Calculated properties

Q: What does PBEsol give for SiO2 (P6422)?
A: The volume of the unit cell (9 atoms) is 126.2 Å³ and the volume per atom is 14.02 Å³.

Q: What does r²SCAN+rVV10 give for Th2SbTe (Fm-3m)?
A: The unit cell volume (Z = 4) is 454.7 Å³.

Task: estimate the PBEsol result for Cd2AgZn (P4mm).
Answer: unit cell volume (4 atoms) 71.07 Å³ and volume per atom 17.77 Å³

Task: estimate the r²SCAN+rVV10 result for NaSbTe2 (R-3m).
Answer: unit-cell volume (hexagonal axes) 373.7 Å³ and number of formula units Z 3